Formula; Symmetry; Theory; Remark; Net magnetic moment [μB/formula unit]
Mg3Ru8Sn5; Pm-3m; DFT-r2SCAN; -; 0.00
NpB4; P4/mbm; DFT-r2SCAN; -; 0.00
AgAlI4; I-4; DFT-r2SCAN; -; 0.00
ScUO4; Ibam; DFT-r2SCAN; the magnetic order is undecided; 1.00
Ba2InO4; I4/mmm; DFT-r2SCAN; -; 1.00
HgZn2S3; Cmc2_1; DFT-HSE06; -; 0.00
PdFe3F8; P1; DFT-r2SCAN; -; 0.00
MnFeCo2Pt2Ni2; P4/mmm; DFT-r2SCAN; "doubtful: it relaxed to a cell whose proportions differ from the given one's by over 8%; another spin order may be lower"; 13.00
LaCoSiP; P4/nmm; DFT-PBEsol; -; 0.33
NaAgCuAuS2; P2/c; DFT-r2SCAN; -; 0.00
Co3Ga; I4/mmm; DFT-PBEsol; -; 3.67
RhCo4; I4/m; DFT-PBEsol; -; 7.40
CoRu; P3m1; DFT-PBEsol; another spin order may be lower; 1.08
Sc7In3; Immm; r2SCAN+rVV10; the magnetic order is undecided; 3.81
TiW2; Fmmm; DFT-r2SCAN; -; 0.00
CuCr2S4; P2/m; DFT-PBE; other calculations of this phase find no net moment; 5.07
Ca2YTe3; P6_3/mcm; DFT-PBE; -; 0.00
Bi3CuNb12O36; P1; DFT-r2SCAN; the magnetic order is undecided; 2.00
Sr2Cu2CoO2S2; I4/mmm; HSEsol; the magnetic order is undecided; 0.00
AgNbSeS; R-3m; r2SCAN+rVV10; -; 0.00
1T-VSe2; P-3m1; r2SCAN+rVV10; the magnetic order is undecided; 1.07
CuAl2Cl8; P2_1/c; DFT-r2SCAN; the magnetic order is undecided; 1.00
PbMg2O4; Pbam; DFT-r2SCAN; -; 0.00
LaGa3O6; Pna2_1; DFT-r2SCAN; -; 0.00
Ti2Nb2CoAl7; Imm2; MS0; another spin order may be lower; 1.54
Y2Cd5O8; Immm; DFT-r2SCAN; -; 0.00
La5IrAs4; I4/m; r2SCAN+rVV10; -; 0.00
KC8; Pmmm; DFT-r2SCAN; -; 0.00
K3SiTe3; C2/m; DFT-r2SCAN; -; 0.00
Ca12Bi8Sc11NbS16; P-3m1; r2SCAN+rVV10; the magnetic order is undecided; 1.99
K2WO4; Fd-3m; DFT-r2SCAN; -; 0.00
Co3Fe2Pt; P3m1; DFT-HSE06; another spin order may be lower; 12.65